Compound; Space group; Functional; Cell volume [Å³]; Number of atoms in the cell
CaAgBi; P63mc; LDA+SOC; 147.5; 6